Fe14O21·3H2O (C2)
functional: r2SCAN+U+rVV10
magnetic moment per atom: 0.00 μB per atom

ordered HfTe0.5S1.5 (R-3m)
functional: r2SCAN+rVV10
crystallographic density Dx: 6.51 g cm⁻³
energy relative to competing phases: 26 meV per atom
cohesive energy (E_coh): 5.76 eV per atom

LiMo2O4 (C2/c)
functional: r2SCAN+U
n-type DOS effective mass: 13 m0
effective density of states in the conduction band at 300 K: 1.1e+21 cm^-3
energy separation to the next conduction band of the same spin: 0.00 eV
hole effective mass mh*: 4.2 m0
valence-band density-of-states effective mass: 6.7 m0
300 K effective density of valence-band states NV: 4.3e+20 cm^-3

C13H9ClF5N (Pc)
functional: r2SCAN+rVV10
formation enthalpy: -0.41 eV per atom

NaLi3Pa4O12 (Im-3)
functional: r2SCAN
formation enthalpy: -3.31 eV per atom

Y4AuTe2S (P2/m)
functional: r2SCAN+rVV10
electron occupation of the 4d subshell per yttrium atom: 2.2
occupied Y 4d band centre relative to EF: -2.91 eV
electron occupation of the 5d subshell per gold atom: 9.5
occupied Au 5d band centre relative to EF: -5.37 eV
electron occupation of the 5s subshell per tellurium atom: 1.6
occupied Te 5s band centre relative to EF: -12.40 eV

LaIrSi (P2_13)
functional: OFR2
electronic density of states near the Fermi level (within about 0.4 eV): 0.390 states/eV per atom

NiAuAs2 (P-3m1)
functional: r2SCAN
electron occupation of the 4p subshell per arsenic atom: 3.5
occupied As 4p band centre relative to EF: -4.11 eV